DFT results

formula, space group, method, result
YNi₂Al₂, "P4/nmm, #129", r2SCAN, elastic tensor component C11 153 GPa; elastic tensor component C12 83.5 GPa; elastic tensor component C13 106 GPa; elastic tensor component C33 137 GPa; elastic tensor component C44 34.5 GPa; elastic tensor component C66 29.2 GPa
Ba₃Pd₂Ga₂, "Immm, #71", r2SCAN, elastic tensor component C44 14.7 GPa; elastic tensor component C55 7.7 GPa; elastic tensor component C66 5.1 GPa
Sr2InGa2, C2/m, r2SCAN, elastic tensor component C46 4.2 GPa
MnSb4Se7, C2/m, r2SCAN+rVV10, elastic tensor component C46 -0.5 GPa